Simulation summary

| compound | space group | case | functional | remark | surface electron affinity by DD-RSH-CAM [eV] | surface ionisation energy by DD-RSH-CAM at the most stable face [eV] |
|---|---|---|---|---|---|---|
| Cs8Pb7SnO12 | P1 | (011) surface | DD-RSH-CAM, as a correction to r2SCAN | about 0.4 eV more on a face of like energy | 0.06 | 4.19 |